r2SCAN with HSE06 band edges run on SrV2O6 [C2/m], lanthanum substituting for strontium (La_Sr) (remark: The perfect crystal gains by a distortion that a defect or a carrier set off in another calculation, so it is probably unstable at 0 K, and these numbers are for the undistorted form) finished: no. of unpaired electrons for defect charge +1 = 0.00, no. of unpaired electrons for defect charge 0 = 1
AMSET without the carriers' screening of phonons (r2SCAN's bands fitted to HSE06's, with spin-orbit coupling) run on ThIrSb [F-43m], temperature: 900, bands: hse06, carriers: holes, doping: 19 finished: Seebeck coefficient calculated with AMSET at 900 K and a hole concentration of 10¹⁹ cm⁻³ = 539 μV K⁻¹, maximum p-type power factor at 900 K from AMSET = 95.9 μW/(cm K²), peak thermoelectric power factor (PF) for holes along the most favorable axis calculated with AMSET at 900 K = 95.9 μW/(cm K²), AMSET p-type PF_best/PF_worst at 900 K and the optimal doping for the best axis = 1.0, p-type zT_max at 900 K for an assumed κ_lat = 2.50